Calculated properties

hexagonal Rb₆KO₄ in P6₃mc, No. 186 by r²SCAN+rVV10 → O 2p partial density of states at the Fermi level per eV per O atom 2.26
ZrTaMo in Imma by DFT-r2SCAN → Zr 4d partial density of states at the Fermi level per eV per Zr atom 0.91, Ta 5d partial density of states at the Fermi level per eV per Ta atom 1.05, Mo 4d partial density of states at the Fermi level per eV per Mo atom 0.51
rhombohedral La₆RuRhIn₂ in R3̄, No. 148 by DFT-r2SCAN → La 5d partial density of states at the Fermi level per eV per La atom 0.53, La 4f partial density of states at the Fermi level per eV per La atom 0.062, Ru 4d partial density of states at the Fermi level per eV per Ru atom 0.10, Rh 4d partial density of states at the Fermi level per eV per Rh atom 0.076, In 5s partial density of states at the Fermi level per eV per In atom 0.010, In 5p partial density of states at the Fermi level per eV per In atom 0.50
monoclinic TaPtTe₂ in P2₁/c, No. 14 by r²SCAN+rVV10 → Pt 5d partial density of states at the Fermi level per eV per Pt atom 0.32, Ta 5d partial density of states at the Fermi level per eV per Ta atom 1.14, Te 5s partial density of states at the Fermi level per eV per Te atom 0.010, Te 5p partial density of states at the Fermi level per eV per Te atom 0.25
LiEuAs in Pnma by DFT-r2SCAN → Eu 5d partial density of states at the Fermi level per eV per Eu atom 0.10, Eu 4f partial density of states at the Fermi level per eV per Eu atom 0.26, As 4s partial density of states at the Fermi level per eV per As atom 0.001, As 4p partial density of states at the Fermi level per eV per As atom 0.029
orthorhombic SrZnAl in Pnma, No. 62 by DFT-r2SCAN → Sr 4d partial density of states at the Fermi level per eV per Sr atom 0.67, Zn 3d partial density of states at the Fermi level per eV per Zn atom 0.013, Al 3p partial density of states at the Fermi level per eV per Al atom 0.84
monoclinic LiEuAsS₃ in P2₁/c, No. 14 by DFT-r2SCAN → Eu 5d partial density of states at the Fermi level per eV per Eu atom 0.007, Eu 4f partial density of states at the Fermi level per eV per Eu atom 1.02, As 4s partial density of states at the Fermi level per eV per As atom 0.001, As 4p partial density of states at the Fermi level per eV per As atom 0.005, S 3p partial density of states at the Fermi level per eV per S atom 0.006
Hg4CdSe5 in I-4m2 by r²SCAN+rVV10 → Hg 5d partial density of states at the Fermi level per eV per Hg atom 0.001, Cd 4d partial density of states at the Fermi level per eV per Cd atom 0.00, Se 4p partial density of states at the Fermi level per eV per Se atom 0.008
Y2VGa6 in P-3m1 by DFT-r2SCAN → Y 4d partial density of states at the Fermi level per eV per Y atom 0.38, V 3d partial density of states at the Fermi level per eV per V atom 0.95, Ga 4s partial density of states at the Fermi level per eV per Ga atom 0.028, Ga 4p partial density of states at the Fermi level per eV per Ga atom 0.19
monoclinic Pt₂InSi₂ in C2/m, No. 12 by DFT-r2SCAN → Pt 5d partial density of states at the Fermi level per eV per Pt atom 0.17, In 5s partial density of states at the Fermi level per eV per In atom 0.078, In 5p partial density of states at the Fermi level per eV per In atom 0.22, Si 3p partial density of states at the Fermi level per eV per Si atom 0.15
tetragonal Fr₄Pa₃O₁₀ in I4/mmm, No. 139 by DFT-r2SCAN → Pa 6d partial density of states at the Fermi level per eV per Pa atom 0.026, Pa 5f partial density of states at the Fermi level per eV per Pa atom 0.13, O 2p partial density of states at the Fermi level per eV per O atom 0.51
triclinic VAg₂Au₈ in P1̄, No. 2 by DFT-r2SCAN → V 3d partial density of states at the Fermi level per eV per V atom 1.28, Ag 4d partial density of states at the Fermi level per eV per Ag atom 0.047, Au 5d partial density of states at the Fermi level per eV per Au atom 0.074